Calculated properties

Q: What does r²SCAN+U give for Sr2FeRhO6 (R-3)?
A: The ε2^inter(0.5 eV) is 3.0, the ε2^inter(0.75 eV) is 0.74, the ε2^inter(1 eV) is 1.1, the ε2^inter(1.25 eV) is 2.6, the ε2^inter(1.5 eV) is 5.5 and the ε2^inter(2 eV) is 3.9.

Q: What does DFT-r2SCAN give for Zr2Pd2InBi (I-42d) (at 300 K)?
A: The median phonon mean free path for heat conduction is 100 nm, the median speed of heat-carrying phonons is 2.3 km/s and the τ_median of heat-conducting phonons is 34 ps.

Q: What does HSE06 + spin-orbit coupling give for K3AuGe4 (Pmmn)?
A: The Seebeck tensor component Saa at 600 K without doping is -613 uV/K, the Seebeck tensor component Saa at 900 K without doping is -421 uV/K, the Seebeck coefficient Sb of the undoped material at 600 K is -1063 uV/K, the Seebeck coefficient Sb of the undoped material at 900 K is -750 uV/K, the Seebeck tensor component Scc at 600 K without doping is 401 uV/K and the Seebeck tensor component Scc at 900 K without doping is 303 uV/K.

Task: estimate the r²SCAN+U+rVV10 result for C8H13BaCoNO10 (P-1).
Answer: mean atomic volume 9 Å3/atom

Task: estimate the DFT-r2SCAN result for NbCr4Al3 (P4/mmm).
Answer: minimum optical phonon frequency ω_min at the Γ point (imaginary modes negative) 118.1 1/cm

Q: What does DFT-r2SCAN give for a film of YAg on GaN (000-1)?
A: The interfacial energy is 0.22 J/m^2.

Task: estimate the r²SCAN+rVV10 result for C7H6N4 (P2_1/c).
Answer: conduction-band effective mass 5.00 m₀

Q: What does DFT-r2SCAN give for La4Cu3O4S4 (I-42m) (remark: metallic, and in good metals electrons carry most of the heat)?
A: The B/G is 2.04, the longitudinal acoustic velocity is 4.82 km/s, the vt is 2.63 km/s, the Debye velocity is 2.93 km/s, the ΘD is 334 K and the minimal lattice thermal conductivity (k_min) is 0.82 W/m·K.

Q: What does DFT-r2SCAN give for C6H8N4 (P21/c)?
A: The net magnetic moment μ is 0.0 μB/atom.

Task: estimate the DFT-r2SCAN result for MgZrWO6 (P4_2nm).
Answer: O c-axis RMS displacement at 298 K 0.072 Å and u_rms,⊥c(O, 298 K) 0.079 Å

Q: What does r²SCAN with HSE06 band edges give for the point defect Cl_O in SrO2 (C2/c) (in equilibrium with the phases into which the crystal would decompose)?
A: The defect formation energy with EF halfway between the VBM and CBM is 1.77 eV.

Q: What does r²SCAN + spin-orbit coupling give for n-type conduction in LaAlGe (I4_1md) (remark: The undoped crystal's own electrons and holes change the coefficient by 10 μV/K or more up to 10²⁰ per cm³ at 300 K, up to 10²¹ at 600 K and up to 10²¹ at 900 K, and the second set's often at heavier doping and lower temperature too. Those values, of which some even have their sign reversed, hang on the overlap, and on giving electrons and holes the same relaxation time. r2SCAN can close a real gap. HSE06 gives these bands no gap)?
A: The thermoelectric power (TEP) at 900 K with doping of 1e+18 per cubic centimetre is -2 uV/K, the thermoelectric power (TEP) at 900 K with doping of 1e+19 per cubic centimetre is -3 uV/K, the thermoelectric power (TEP) at 900 K with doping of 1e+20 per cubic centimetre is -13 uV/K and the thermoelectric power (TEP) at 900 K with doping of 1e+21 per cubic centimetre is -74 uV/K.

Q: What does DFT-r2SCAN give for Ta4Nb3Mn (P4/mmm)?
A: The R at λ = 450 nm is 52 %, the R at λ = 550 nm is 55 %, the R at λ = 633 nm is 59 % and the R at λ = 650 nm is 60 %.

Q: What does DFT-r2SCAN give for Ca6PdAg (I4/mmm)?
A: The average Bader volume of Ca is 29.0 Å³, the average Bader volume of Pd is 43.4 Å³ and the average Bader volume of Ag is 43.1 Å³.

Task: estimate the DFT-r2SCAN result for Ag3Bi4O12 (Im-3) (remark: metallic, and in good metals electrons carry most of the heat).
Answer: B/G 2.57, longitudinal acoustic velocity 4.95 km/s, vt 2.51 km/s, Debye velocity 2.81 km/s, ΘD 342 K and minimal lattice thermal conductivity (k_min) 0.93 W/m·K

Q: What does r²SCAN+U give for Mn2Cm3Sb3O14 (R-3m)?
A: The electron occupation of the 5s subshell per antimony atom is 0.7, the DOS-weighted average of E − E_VBM over occupied Sb 5s states is -9.56 eV, the electron occupation of the 5p subshell per antimony atom is 1.1, the DOS-weighted average of E − E_VBM over occupied Sb 5p states is -6.29 eV, the electron occupation of the 2p subshell per oxygen atom is 5.0 and the DOS-weighted average of E − E_VBM over occupied O 2p states is -3.95 eV.